DFT results

- LiGaTe2 in P3m1: r2SCAN+rVV10 cell volume 106.5 Å³, number of atoms in the cell 4, volume per atom 26.61 Å³
- SnNb3S6 in P6322, #182: r²SCAN conventional cell volume 425.8 Å³, number of atoms in the cell 20
- AgCu2Ga in P-6m2, #187: PBEsol unit cell volume 54.98 Å³, number of atoms in the cell 4
- ZrSn5O3 in P31m, #157: PET-OMat-S (machine-learned potential) cell volume V 211.3 Å³, number of atoms in the cell 9, volume per atom 23.48 Å³